CuPt-ordered AsIn2P, phosphorus vacancy, at the defect's most favorable μ limit; r2SCAN+rVV10 with HSE06 band edges; formation energy ΔEf with the Fermi level at the center of the bandgap 1.83 eV
aluminum selenide (Cc, no. 9), aluminum vacancy, Wyckoff position 4a at (0, 0.08, 0), chemical potentials most favourable to the defect; r2SCAN+rVV10 with HSE06 band edges (remark: further charges may be stable); formation energy ΔEf with the Fermi level at the center of the bandgap 0.99 eV
In2O7Ti2 (C2/m, no. 12), erbium atom occupying an indium lattice site, at the defect's most favorable μ limit; r2SCAN with HSE06 band edges; formation energy ΔEf with the Fermi level at the center of the bandgap 0.01 eV
gallium(III) telluride (Cc, no. 9), antimony atom occupying a tellurium lattice site, Wyckoff position 4a at (0.17, 0.08, 0.39), chemical potentials most favourable to the defect; r2SCAN+rVV10 with HSE06 band edges; formation energy ΔEf with the Fermi level at the center of the bandgap 0.50 eV